DFT results

## Nb3Co2Al3 (space group P-62m)
PET-OMat-S (machine-learned potential) results
formation energy per atom: -0.27 eV/atom

## La2Pd6B (space group P-3m1)
r²SCAN results
unscreened free-electron (Drude) plasma energy: 3.34 eV
minimum principal-axis bare plasma energy ħω_p,min: 3.08 eV
energy of the lowest plasmon mode: 9.83 eV
solar energy absorption of an opaque layer: 51 %
luminous transmittance T_lum for a 10 nm thin film: 23 %
hyperbolic bandwidth: 0.00 eV

## Ir12In2Si7 (space group P-6)
r²SCAN results
400–700 nm absorption cross section per volume of a sphere in water in the small-particle limit: 11 μm²/μm³
700–1350 nm absorption cross section per volume of a sphere in water in the small-particle limit: 3.9 μm²/μm³

## Gd2RuO6 (space group C2/c)
r²SCAN results
me* (6° from [001]): 5.4 m_0

## Nb2Co2Pt (space group P4/mbm)
r²SCAN results
wavelength of the dip in R(λ): 560 nm
reflectance at the dip: 54 %

## NiPdIrO6 (space group P-31c)
r²SCAN+U results
μ_0M_s: 0.12 T

## K6Au2SeS3 (space group R3)
GGA-PBEsol results
ε∞ (isotropic average): 3.663
mean long-wavelength refractive index: 1.914
signed birefringence (nε − nω): 0.364

## Ca2Pt7InP3 (space group I-4m2)
r²SCAN results
magnitude of the In quadrupole coupling constant: 40.2 MHz
highest In NQR frequency: 6.69 MHz